Computed values

Q: What does r²SCAN give for CsAgTe2 (C2/m)?
A: The unit-cell volume is 610.4 Å³ and the number of atoms in the cell is 16.